[MACE-MPA-0 (machine-learned potential)] RuNi₂Ge₄ (R3̄m, no. 166): unit cell volume (hexagonal axes) = 322.6 Å³, number of formula units Z = 3, volume per atom = 15.36 Å³
[MACE-MPA-0 (machine-learned potential)] MnGe (P2₁3, no. 198): volume of the unit cell (Z = 4) = 107.5 Å³
[revPBE0] CaMnF₆ (R3̄, no. 148) (remark: doubtful: it relaxed to a cell whose proportions differ from the given one's by over 8%): cell volume (hexagonal axes, Z = 3) = 392.6 Å³
[r²SCAN+rVV10] InAl4As5 (I-4): volume of the unit cell = 473.0 Å³, number of formula units Z = 2
[LDA] ScIn₂AlN₄ (Pmm2, no. 25): cell volume = 87.21 Å³, number of formula units Z = 1, volume per atom = 10.90 Å³
[LDA] CsScCdI₆ (P312, no. 149): unit-cell volume = 396.6 Å³, number of atoms in the cell = 9, volume per atom = 44.07 Å³
[r²SCAN] ZrOs (Pm-3m): unit-cell volume = 35.08 Å³, number of formula units Z = 1
[SCAN] Ba₄H₄IBr₃ (I4mm, no. 107): unit-cell volume (Z = 2) = 631.5 Å³, volume per atom = 26.31 Å³
[GGA-PBE] Cs₂GaBi (C2/c, no. 15): cell volume V = 1577 Å³, number of formula units Z = 8
[GGA-PBE] RuNiAl₂ (P4mm, no. 99): cell volume V = 154.8 Å³, number of atoms in the cell = 12
[SevenNet-0 (machine-learned potential)] In2PAs (P3m1): unit cell volume (8 atoms) = 222.7 Å³
[r²SCAN] W₂Si (Fddd, no. 70): conventional cell volume (Z = 16) = 691.2 Å³
[r²SCAN+rVV10] Ni3Ga2Sb4 (C2/m): unit cell volume = 2350 Å³, number of atoms in the cell = 126
[r²SCAN] Ti₂Mn₂H (P4/mmm, no. 123): unit cell volume = 63.25 Å³, number of atoms in the cell = 5
[GGA-PBEsol] WC-type HfN: conventional cell volume (2 atoms) = 23.28 Å³
[SOGGA] La3RuSi (Pm-3m): conventional cell volume (5 atoms) = 147.3 Å³, volume per atom = 29.45 Å³
[PET-MAD-S 1.6 (machine-learned potential)] Mg₄Cu₂In (R3̄m, no. 166): cell volume (hexagonal axes) = 385.8 Å³, number of atoms in the cell = 21
[HSE] Ba₂ZnWO₆ (Fm3̄m, no. 225): unit cell volume = 535.6 Å³, number of atoms in the cell = 40
[PET-OMat-S (machine-learned potential)] Y₃Co₄As₄ (Immm, no. 71): unit cell volume = 375.5 Å³, number of formula units Z = 2, volume per atom = 17.07 Å³
[GGA-PBEsol] Hf₂N (P4₂/mnm, no. 136): cell volume (6 atoms) = 90.44 Å³, volume per atom = 15.07 Å³
[r²SCAN] VNi₈ (I4/mmm, no. 139): unit cell volume = 191.4 Å³, number of atoms in the cell = 18
[HISS] Pt₄Cu (I4/m, no. 87): volume of the unit cell = 144.9 Å³, number of formula units Z = 2
[GGA-PBEsol] Ti₃Pd₃Ge₂Si (P6̄2m, no. 189): unit cell volume = 134.4 Å³, number of atoms in the cell = 9
[r²SCAN] AlGa₂As₃ (P3m1, no. 156): volume of the unit cell = 136.8 Å³, number of atoms in the cell = 6